{"formula": "TiIrGe2", "sg": "Pmn21", "xc": "AM05", "unit cell volume [Å³]": 126.5, "number of atoms in the cell": 8, "volume per atom [Å³]": 15.81}